Calculated properties

## Na2Cu2S3 [C2/m]
r2SCAN meta-GGA results
volume-normalised absorption cross-section of a small spherical particle in water over 400–700 nm: 10 μm²/μm³
volume-normalised absorption cross-section of a small spherical particle in water over 700–1350 nm: 16 μm²/μm³

## Ni-Ir-Sn compound Ni2IrSn4 [R-3m]
r2SCAN meta-GGA results
volume-normalised absorption cross-section of a small spherical particle in water over 400–700 nm: 13 μm²/μm³
volume-normalised absorption cross-section of a small spherical particle in water over 700–1350 nm: 6.5 μm²/μm³